Calculated properties

Calculations on Ti47VBeGe47 in Pm, monoclinic with r2SCAN yield a unit cell volume (96 atoms) of 1522 Å³ and a volume per atom of 15.85 Å³.

Calculations on In3GaP4 in Pmmm with PET-MAD-S 1.6 (machine-learned potential) yield a unit cell volume (8 atoms) of 162.4 Å³.